DFT results

| crystal | symmetry | case | functional | result |
|---|---|---|---|---|
| Na$_{2}$Se | P6$_{3}$/mmc | (0001) facet | DFT (r2SCAN) | surface formation energy 0.28 J m-2 |
| Ti$_{5}$Mn$_{4}$Al | P4/mmm | - | DFT (r2SCAN) | elastic stiffness constant C$_{11}$ 209 GPa; elastic stiffness constant C$_{12}$ 45.0 GPa; elastic stiffness constant C$_{13}$ 60.8 GPa; elastic stiffness constant C$_{33}$ 191 GPa; elastic stiffness constant C$_{44}$ 51.5 GPa; elastic stiffness constant C$_{66}$ 60.4 GPa |